Calculated properties

U₂Ta₃Ge₄ (space group Pnma) / DFT (r2SCAN) / avg. Bader vol. (U) 21.0 Å^3 / avg. Bader vol. (Ta) 16.6 Å^3 / avg. Bader vol. (Ge) 19.6 Å^3
TlCaP₃O₉ (space group P6̄c2) / DFT (r2SCAN) / electron occupation of the 6s subshell per thallium atom 2.0 / band center ε_6s − E_VBM of occupied Tl states -2.11 eV / electron occupation of the 6p subshell per thallium atom 0.4 / band center ε_6p − E_VBM of occupied Tl states -3.30 eV / electron occupation of the 3p subshell per phosphorus atom 1.1 / band center ε_3p − E_VBM of occupied P states -6.06 eV
SrZnSn₅ (space group Cmc2₁) / DFT (r2SCAN) / net magnetic moment μ 0.00 μ_B/atom
Ruddlesden-Popper K₃Zn₂F₇ / DFT (r2SCAN) / bulk modulus 63 GPa